Crystal	Space group	Theory	Result
BaP2Ru2	Fmmm	PBEsol+DMFT	electronic heat capacity coefficient γ 4.305 mJ/(mol K²)
BiIn9Sn2	P4/mmm	r²SCAN	cohesive energy 2.47 eV/atom; states at Fermi level 0.44 per eV per atom; unenhanced Sommerfeld coefficient 12.6 mJ/(mol K²); density 7.52 g/cm³; formation energy with spin-orbit coupling 0.061 eV/atom
MgPtZn	P-62m	r²SCAN	energy above hull 25 meV/atom; cohesive energy 3.61 eV/atom; states at Fermi level 0.29 per eV per atom; unenhanced Sommerfeld coefficient 2.07 mJ/(mol K²); density 9.50 g/cm³; formation energy with spin-orbit coupling -0.627 eV/atom
CrZnZr2	P4/mmm	r²SCAN	energy above hull 106 meV/atom; cohesive energy 4.14 eV/atom; states at Fermi level 0.64 per eV per atom; unenhanced Sommerfeld coefficient 6.04 mJ/(mol K²); density 6.76 g/cm³
GeSiTi	C2/c	r²SCAN	isochoric heat capacity (50 K) 9.6 J/(mol K); isochoric heat capacity (100 K) 34.2 J/(mol K); isochoric heat capacity (200 K) 59.1 J/(mol K); isochoric heat capacity (298 K) 66.9 J/(mol K); isochoric heat capacity (600 K) 72.9 J/(mol K); isochoric heat capacity (1000 K) 74.1 J/(mol K)
Rb2EuNb2O7	I4/mmm	r²SCAN	energy above hull 0.0 meV/atom; cohesive energy 5.90 eV/atom; states at Fermi level 0.26 per eV per atom; unenhanced Sommerfeld coefficient 7.3 mJ/(mol K²); density 5.72 g/cm³
ScNi4Sb	F-43m	r²SCAN	energy above hull 152 meV/atom; cohesive energy 4.54 eV/atom; states at Fermi level 0.56 per eV per atom; unenhanced Sommerfeld coefficient 7.86 mJ/(mol K²); density 8.30 g/cm³; formation energy with spin-orbit coupling -0.338 eV/atom
Li6Ni5O10	P-1	r2SCAN+U	energy above hull 70 meV/atom; states at Fermi level 0.19 per eV per atom; unenhanced Sommerfeld coefficient 9.2 mJ/(mol K²); density 4.42 g/cm³
Fe3GaTi2	P63/mmc	r²SCAN	energy above hull 0.0 meV/atom; cohesive energy 4.68 eV/atom; states at Fermi level 0.48 per eV per atom; unenhanced Sommerfeld coefficient 6.72 mJ/(mol K²); density 6.84 g/cm³
NTi2Zn	R-3m	r²SCAN	energy above hull 41 meV/atom; cohesive energy 5.04 eV/atom; states at Fermi level 0.61 per eV per atom; unenhanced Sommerfeld coefficient 5.76 mJ/(mol K²); density 5.63 g/cm³
Al3Na4O12Si3	P-43n	r²SCAN	vibrational entropy (50 K) 26 J/(mol K); vibrational entropy (100 K) 101 J/(mol K); vibrational entropy (200 K) 257 J/(mol K); vibrational entropy (298 K) 389 J/(mol K); vibrational entropy (600 K) 691 J/(mol K); vibrational entropy (1000 K) 950 J/(mol K)
Mg2RhAl3	R-3m	r²SCAN	energy above hull 11 meV/atom; cohesive energy 3.73 eV/atom; states at Fermi level 0.29 per eV per atom; unenhanced Sommerfeld coefficient 4.08 mJ/(mol K²); density 3.87 g/cm³